| Crystal | Space group | Functional | Result |
|---|---|---|---|
| AlB3C3 | Pnma | hybrid DFT (HSE06) | calculated direct band gap 1.87 eV |
| ordered Hg0.5Zn0.5SnP2 | I-42m | DD-r2SCANH with spin-orbit coupling | calculated E_gap 0.71 eV |
| La2CaSe4 | I-42d | DFT (r2SCAN) | net magnetization 0.00 μB/atom |
| Ca3Ba3AsP5 | R3 | r2SCAN+rVV10 | CBM effective mass 0.29 m₀ |